Simulation summary

With r²SCAN+U with independent particles and r²SCAN+U's gap, where absorption reaches 1 per μm, we obtain for Ba2CuO3 [C2/m] (remark: by direct transitions alone, 0.07 eV above the indirect gap) a photon energy at α = 1 × 10⁴ cm⁻¹ of 0.76 eV.
With r²SCAN with independent particles and HSE06's gap, where absorption reaches 1 per μm, we obtain for Al2GeTe [I-42d] (gap: HSE06, wavelength: 589, thickness: 500) (remark: 0.71 eV above the gap) a photon energy at α = 1 × 10⁴ cm⁻¹ of 2.34 eV.
With r²SCAN with independent particles and HSE06's gap, where absorption reaches 1 per μm, we obtain for Be4N4W [P3m1] (gap: HSE06, wavelength: 589, thickness: 500) (remark: 0.70 eV above the gap) a photon energy at α = 1 × 10⁴ cm⁻¹ of 1.95 eV.